With MACE-MPA-0 (machine-learned potential), we obtain for Lu2Pb2O7 (space group Fd-3m) a unit cell volume of 1184 Å³ and a number of formula units Z of 8. Calculations on baddeleyite-type titania (space group No. 14) with PET-OMat-S (machine-learned potential) yield a volume of the conventional unit cell (12 atoms) of 119.7 Å³ and a volume per atom of 9.973 Å³. With SevenNet-l3i5 (machine-learned potential), we obtain for AgAu5In4Sb4 (space group No. 2) a unit cell volume of 348.8 Å³ and a number of formula units Z of 1. With PET-OMat-S (machine-learned potential), we obtain for rutile CrO2 (space group P42/mnm) a volume of the conventional unit cell of 59.92 Å³ and a number of atoms in the cell of 6.